Simulation summary

[GGA-PBEsol] MgPdF6 in R-3: unit cell volume (hexagonal axes, 24 atoms) = 294.0 Å³, volume per atom = 12.25 Å³
[PET-OMat-S (machine-learned potential)] NiLiBr4 in I-4: volume of the conventional unit cell (12 atoms) = 391.4 Å³